DFT results

* Ru₅Co [Cmmm, #65]: DFT-PBEsol conventional cell volume 154.0 Å³, number of atoms in the cell 12, volume per atom 12.84 Å³
* Sn₄SbTe₃ [I4/mmm, #139]: r2SCAN+rVV10 conventional cell volume (16 atoms) 490.2 Å³
* ordered CdSe₀.₂₅S₀.₇₅ [P4̄3m, #215]: DFT-PBEsol conventional cell volume (8 atoms) 205.0 Å³, volume per atom 25.62 Å³
* Ta4CN3 [Cmmm]: DFT (LDA) conventional cell volume (Z = 2) 167.8 Å³
* ScLuO₃ [P3m1, #156]: MACE-MPA-0 (machine-learned potential) conventional cell volume 59.98 Å³, number of atoms in the cell 5
* BaSrTiSnO₆ [Pmmm, #47]: DFT-PBEsol conventional cell volume 129.5 Å³, number of atoms in the cell 10, volume per atom 12.95 Å³
* MoSeTe [P6₃mc, #186]: MACE-MPA-0+D3(BJ) (machine-learned potential) conventional cell volume 134.2 Å³, number of atoms in the cell 6
* SrAuGe [P6̄m2, #187]: DFT-PBEsol conventional cell volume (3 atoms) 72.50 Å³